DFT results

InTa2Te4 (space group Imm2, no. 44)
functional: r2SCAN+rVV10
imaginary part of the interband dielectric function at 0.5 eV: 5.2
imaginary part of the interband dielectric function at 0.75 eV: 3.4
imaginary part of the interband dielectric function at 1 eV: 3.2
imaginary part of the interband dielectric function at 1.25 eV: 2.7
imaginary part of the interband dielectric function at 1.5 eV: 8.1
imaginary part of the interband dielectric function at 2 eV: 9.7

CaLaAuSi3 (space group Fmmm, no. 69)
functional: DFT-r2SCAN
imaginary part of the interband dielectric function at 3 eV: 14
imaginary part of the interband dielectric function at 5 eV: 7.4

Sr10Al4Si6O (space group Immm, no. 71)
functional: DFT-r2SCAN
imaginary part of the interband dielectric function at 0.5 eV: 7.2
imaginary part of the interband dielectric function at 0.75 eV: 11
imaginary part of the interband dielectric function at 1 eV: 7.5
imaginary part of the interband dielectric function at 1.25 eV: 9.9
imaginary part of the interband dielectric function at 1.5 eV: 8.7
imaginary part of the interband dielectric function at 2 eV: 13

Pd2InBi (space group Pbcm, no. 57)
functional: DFT-r2SCAN
imaginary part of the interband dielectric function at 3 eV: 9.2
imaginary part of the interband dielectric function at 5 eV: 5.6

Pd3VSe4 (space group P-43m)
functional: r2SCAN+rVV10
imaginary part of the interband dielectric function at 3 eV: 13
imaginary part of the interband dielectric function at 5 eV: 3.4

IrCuSn4 (space group I4/mcm, no. 140)
functional: DFT-r2SCAN
imaginary part of the interband dielectric function at 3 eV: 24
imaginary part of the interband dielectric function at 5 eV: 12

BaPtAuSb2 (space group P21/m, no. 11)
functional: r2SCAN+rVV10
imaginary part of the interband dielectric function at 0.5 eV: 82
imaginary part of the interband dielectric function at 0.75 eV: 36
imaginary part of the interband dielectric function at 1 eV: 21
imaginary part of the interband dielectric function at 1.25 eV: 13
imaginary part of the interband dielectric function at 1.5 eV: 10
imaginary part of the interband dielectric function at 2 eV: 11

BaPt2Al (space group Pmmn, no. 59)
functional: DFT-r2SCAN
imaginary part of the interband dielectric function at 3 eV: 10
imaginary part of the interband dielectric function at 5 eV: 4.1

Ba2BiS3 (space group Immm, no. 71)
functional: r2SCAN+rVV10
imaginary part of the interband dielectric function at 3 eV: 2.7
imaginary part of the interband dielectric function at 5 eV: 6.5

La4SiSbS2 (space group P2/m)
functional: r2SCAN+rVV10
imaginary part of the interband dielectric function at 3 eV: 7.7
imaginary part of the interband dielectric function at 5 eV: 6.8

HfZr5N5 (space group C2/m, no. 12)
functional: DFT-r2SCAN
imaginary part of the interband dielectric function at 3 eV: 7.2
imaginary part of the interband dielectric function at 5 eV: 4.7

La3Ir2Pd2Ge4 (space group Immm, no. 71)
functional: DFT-r2SCAN
imaginary part of the interband dielectric function at 3 eV: 11
imaginary part of the interband dielectric function at 5 eV: 8.8

CaLaRhGa (space group Amm2, no. 38)
functional: DFT-r2SCAN
imaginary part of the interband dielectric function at 3 eV: 10
imaginary part of the interband dielectric function at 5 eV: 4.4

MoFe2Ni (space group I-4m2)
functional: DFT-r2SCAN
imaginary part of the interband dielectric function at 0.5 eV: 54
imaginary part of the interband dielectric function at 0.75 eV: 45
imaginary part of the interband dielectric function at 1 eV: 41
imaginary part of the interband dielectric function at 1.25 eV: 33
imaginary part of the interband dielectric function at 1.5 eV: 35
imaginary part of the interband dielectric function at 2 eV: 32

ScRhPdZn (space group F-43m, no. 216)
functional: DFT-r2SCAN
imaginary part of the interband dielectric function at 0.5 eV: 76
imaginary part of the interband dielectric function at 0.75 eV: 41
imaginary part of the interband dielectric function at 1 eV: 33
imaginary part of the interband dielectric function at 1.25 eV: 32
imaginary part of the interband dielectric function at 1.5 eV: 25
imaginary part of the interband dielectric function at 2 eV: 16

MgIn2 (space group P2/m)
functional: DFT-r2SCAN
imaginary part of the interband dielectric function at 0.5 eV: 161
imaginary part of the interband dielectric function at 0.75 eV: 102
imaginary part of the interband dielectric function at 1 eV: 67
imaginary part of the interband dielectric function at 1.25 eV: 49
imaginary part of the interband dielectric function at 1.5 eV: 36
imaginary part of the interband dielectric function at 2 eV: 16

La2Rh3AuGe4 (space group P-4m2, no. 115)
functional: DFT-r2SCAN
imaginary part of the interband dielectric function at 3 eV: 9.1
imaginary part of the interband dielectric function at 5 eV: 7.7

SrLa2Ni4Ga2 (space group C2/m, no. 12)
functional: DFT-r2SCAN
imaginary part of the interband dielectric function at 0.5 eV: 71
imaginary part of the interband dielectric function at 0.75 eV: 49
imaginary part of the interband dielectric function at 1 eV: 36
imaginary part of the interband dielectric function at 1.25 eV: 24
imaginary part of the interband dielectric function at 1.5 eV: 19
imaginary part of the interband dielectric function at 2 eV: 18

Pd8Se2S (space group C2/m, no. 12)
functional: DFT-r2SCAN
imaginary part of the interband dielectric function at 0.5 eV: 64
imaginary part of the interband dielectric function at 0.75 eV: 45
imaginary part of the interband dielectric function at 1 eV: 41
imaginary part of the interband dielectric function at 1.25 eV: 29
imaginary part of the interband dielectric function at 1.5 eV: 25
imaginary part of the interband dielectric function at 2 eV: 19

Ni4CuSi (space group C2/m, no. 12)
functional: DFT-r2SCAN
imaginary part of the interband dielectric function at 0.5 eV: 80
imaginary part of the interband dielectric function at 0.75 eV: 53
imaginary part of the interband dielectric function at 1 eV: 40
imaginary part of the interband dielectric function at 1.25 eV: 30
imaginary part of the interband dielectric function at 1.5 eV: 22
imaginary part of the interband dielectric function at 2 eV: 15

Sr2Pt4In3Ge (space group P-4m2, no. 115)
functional: DFT-r2SCAN
imaginary part of the interband dielectric function at 3 eV: 6.8
imaginary part of the interband dielectric function at 5 eV: 5.3

Eu2Ir2GeC (space group Immm, no. 71)
functional: DFT-r2SCAN
imaginary part of the interband dielectric function at 3 eV: 7.1
imaginary part of the interband dielectric function at 5 eV: 5.5

Ag3Au7Zn2 (space group P2/m)
functional: DFT-r2SCAN
imaginary part of the interband dielectric function at 0.5 eV: 109
imaginary part of the interband dielectric function at 0.75 eV: 55
imaginary part of the interband dielectric function at 1 eV: 37
imaginary part of the interband dielectric function at 1.25 eV: 29
imaginary part of the interband dielectric function at 1.5 eV: 18
imaginary part of the interband dielectric function at 2 eV: 7.0

Ga4Al (space group P4/mmm, no. 123)
functional: DFT-r2SCAN
imaginary part of the interband dielectric function at 3 eV: 11
imaginary part of the interband dielectric function at 5 eV: 2.9